Simulation summary

r2SCAN+rVV10 predicts that C6H8Li2O4(001) (space group P-1) (H termination above H and 2 H) has a work of cleavage of 8.8 meV Å⁻² and a mean tensile surface stress (τ11 + τ22)/2 of 0.0 N/m.